Within r²SCAN, rhodium zinc germanide (Rh₄Zn₃Ge) (R3̄m) is found to have a mean interband ε″ (800–2500 nm) of 17.

the Ru-Pt-Zn compound RuPt₆Zn (P4/mmm) was studied in r²SCAN, where its mean interband ε″ (800–2500 nm) equals 56.

Within r²SCAN, the Cu-Ag-Au compound Cu₃AgAu₄ (Pmma) is found to have a mean interband ε″ (800–2500 nm) of 20.

Within r²SCAN, manganese gallium boride (Mn₂GaB₂) (Cmmm) is found to have a mean interband ε″ (800–2500 nm) of 28.

the V-Pd-Pt compound VPd₆Pt₂ (Fmmm) was studied in r²SCAN, where its mean interband ε″ (800–2500 nm) equals 80.

Within r2SCAN+rVV10, V2CS2 (R-3m) is found to have a mean interband ε″ (800–2500 nm) of 14.

the Pd-Ag-Au compound Pd₂Ag₄Au₃ (C2/m) was studied in r²SCAN, where its mean interband ε″ (800–2500 nm) equals 27.

Within r²SCAN, Au8InAl2 (C2/m) is found to have a mean interband ε″ (800–2500 nm) of 50.

Within r²SCAN, barium indium germanide (BaIn₂Ge₂) (I4/mmm) is found to have a mean interband ε″ (800–2500 nm) of 9.3.

Within r²SCAN, the Ba-Ag-Zn compound BaAg₆Zn₂ (P4/mmm) is found to have a mean interband ε″ (800–2500 nm) of 44.

the La-Rh-Zn compound La₃Rh₂Zn (P4/mmm) was studied in r²SCAN, where its mean interband ε″ (800–2500 nm) equals 40.

Within r²SCAN, the Ti-V-Ir compound Ti₄VIr₃ (Pmmm) is found to have a mean interband ε″ (800–2500 nm) of 44.